DFT results

Lu2SiO5 (P21/c), P dopant on a Si site by r2SCAN with HSE06 band edges => transition level above valence band (+1/-1) 4.97 eV, transition level below conduction band (+1/-1) 1.38 eV
HfCu2Te2Se (C2/m), F dopant on a Te site, site 4i at 0.42 0 0.63 by HSE06 => transition level above valence band (+1/0) 0.82 eV, transition level below conduction band (+1/0) 0.07 eV
NaPO3 (P-1), C dopant on an O site, site 2i at 0.13 0.91 0.24 by r2SCAN with HSE06 band edges => transition level above valence band (+2/0) 2.24 eV, transition level below conduction band (+2/0) 4.96 eV, transition level above valence band (0/-1) 3.77 eV, transition level below conduction band (0/-1) 3.44 eV, transition level above valence band (-1/-2) 5.57 eV, transition level below conduction band (-1/-2) 1.63 eV
Zn2TeSe (I-42d), Se vacancy by DD-RSH-CAM => transition level above valence band (+2/0) 1.19 eV, transition level below conduction band (+2/0) 1.61 eV, transition level above valence band (0/-1) 2.03 eV, transition level below conduction band (0/-1) 0.76 eV, transition level above valence band (-1/-2) 2.17 eV, transition level below conduction band (-1/-2) 0.63 eV